Computed values

Task: estimate the r2SCAN+U result for an O interstitial in Y₃CoO₆ [Cmc2₁].
Answer: change in total magnetic moment of the cell on adding one O atom 0.00 Bohr magnetons